Crystal, Symmetry, Method, Bulk modulus [GPa]
HfNb3Mn8, Cm, r2SCAN, 103
cubic perovskite BaNbO3, Pm-3m, r2SCAN, 185